Within r2SCAN+rVV10 with HSE06 band edges, Ge(S) in PdGeS3 (C2/m) (4i site at (0.42, 0, 0.71)) (remark: further charges may be stable) is found to have a PL FWHM (300 K, electron capture, initial charge +1) of 0.42 eV.

Within r2SCAN with HSE06 band edges, Cl on O's site in La2WO6 (Pmn21) (site 2a at 0 0.45 0.54) (remark: further charges may be stable) is found to have an emission bandwidth at room temperature for hole capture by a center of charge 0 of 0.65 eV.

Within r2SCAN with HSE06 band edges, V(Ga) in GaAlO3 (R32) is found to have a PL FWHM (300 K, electron capture, initial charge -2) of 0.78 eV.

Mo(Lu) in Na2LuMoO4(PO4) (Ibca) was studied in r2SCAN with HSE06 band edges, where its PL FWHM (300 K, electron capture, initial charge +2) equals 0.79 eV.

N(O) in beta-C2S (reduced coordinates (0.33, 0.75, 0.31), position 4e) was studied in r2SCAN with HSE06 band edges, where its PL FWHM (300 K, electron capture, initial charge 0) equals 0.77 eV.

Within r2SCAN+rVV10 with HSE06 band edges, Co(i) in monoclinic arsenic(III) selenide (P2_1/c) is found to have an emission bandwidth at room temperature for hole capture by a center of charge -1 of 0.28 eV.

Br(S) in beta-gallium(II) sulfide was studied in r2SCAN+rVV10 with HSE06 band edges, where its emission bandwidth at room temperature for hole capture by a center of charge 0 equals 0.43 eV.

Na(Al) in alpha-aluminium oxide (R-3c) was studied in HSE (remark: further charges may be stable), where its PL FWHM (300 K, electron capture, initial charge -1) equals 0.89 eV.

Within r2SCAN with HSE06 band edges, As(Si) in β-YDS (C2/m) is found to have an emission bandwidth at room temperature for hole capture by a center of charge -1 of 0.79 eV.

V(N) in Zn2AlO2N (Cmc2_1) was studied in r2SCAN with HSE06 band edges (remark: further charges may be stable), where its PL FWHM (300 K, electron capture, initial charge +3) equals 0.59 eV.

Cl on O's site in Ca3(BO3)2 (R-3c) was studied in r2SCAN with HSE06 band edges, where its emission bandwidth at room temperature for hole capture by a center of charge -1 equals 1.03 eV.

Ru(i) in cubic scandium(III) oxide (Ia-3) was studied in HSE (remark: further charges may be stable), where its emission bandwidth at room temperature for hole capture by a center of charge +1 equals 0.77 eV.

Within r2SCAN with HSE06 band edges, Cr(Li) in Li2GeO3 (lithium metagermanate) (Cmc2_1) (remark: further charges may be stable) is found to have a PL FWHM (300 K, electron capture, initial charge +2) of 0.74 eV.

Sb(Sn) in Zn2Sn2AsP3 (C2) was studied in r2SCAN with HSE06 band edges, where its emission bandwidth at room temperature for hole capture by a center of charge 0 equals 0.28 eV.

Within r2SCAN+rVV10 with HSE06 band edges, O(I) in alpha-beryllium iodide (remark: further charges may be stable) is found to have a PL FWHM (300 K, electron capture, initial charge 0) of 0.60 eV.

Within r2SCAN with HSE06 band edges, V(O) in LiNbO2 (lithium niobite) (R3m) (Wyckoff position 3a (0, 0, 0.59)) is found to have an emission bandwidth at room temperature for hole capture by a center of charge -1 of 0.32 eV.

Within r2SCAN with HSE06 band edges, K(Ba) in Ba2GaNbO6 (Fm-3m) is found to have a PL FWHM (300 K, electron capture, initial charge 0) of 0.60 eV.

Within r2SCAN with HSE06 band edges, Vac(O) in α-magnesium pyrovanadate (reduced coordinates (0.25, 0.14, 0.68), position 4e) (remark: further charges may be stable) is found to have an emission bandwidth at room temperature for hole capture by a center of charge +1 of 0.62 eV.

Mg on Si's site in high-pressure clinoenstatite (MgSiO3) (C2/c) was studied in r2SCAN with HSE06 band edges, where its PL FWHM (300 K, electron capture, initial charge -1) equals 0.77 eV.

Within r2SCAN with HSE06 band edges, Ca(Ti) in Ruddlesden-Popper Ca3Ti2O7 is found to have a PL FWHM (300 K, electron capture, initial charge -1) of 0.61 eV.

Co on Nb's site in baddeleyite-type NbON (P21/c) was studied in r2SCAN with HSE06 band edges (remark: further charges may be stable), where its emission bandwidth at room temperature for hole capture by a center of charge -2 equals 0.48 eV.

Within r2SCAN with HSE06 band edges, Na(Ba) in Ba(BF4)2 (barium tetrafluoroborate) (C2/m) (remark: further charges may be stable) is found to have a PL FWHM (300 K, electron capture, initial charge 0) of 1.17 eV.

O(i) in Hf3SiO8 (I-42m) was studied in r2SCAN with HSE06 band edges, where its PL FWHM (300 K, electron capture, initial charge +1) equals 0.81 eV.

La(Sr) in Sr2Zr3O8 (C2/m) was studied in r2SCAN with HSE06 band edges (remark: further charges may be stable), where its emission bandwidth at room temperature for hole capture by a center of charge 0 equals 0.61 eV.